Computed values

crystal, symmetry, system, theory, remark, result
Ru3Pt, Pm-3m, on the lattice of Fe3Pt, GGA-PBEsol, -, density of states within about 0.2 eV of the Fermi level 0.835 states/eV per atom; mean Fermi velocity 7.119 10⁵ m/s
CsReO2F4, P-421m, -, r2SCAN+rVV10, -, hole mass (along c) 17 m_e
Rh5Zn, P4/mmm, +2.4% biaxial strain in the (001) plane, GGA-PBEsol, without LO-TO splitting, highest zone-center phonon 239 cm⁻¹
(10-11) Sr3FeN3 surface, P63/m, -, r²SCAN, -, surface energy 0.83 J/m²